DFT results

compound; symmetry; functional; result
tetragonal AlZn2Ni3; P4/mmm, #123; PET-OMat-S (machine-learned potential); cell volume V (6 atoms) 72.21 Å³
cubic HgCsCl3; -; PW91; "cell volume V 156.0 Å³; number of atoms in the cell 5"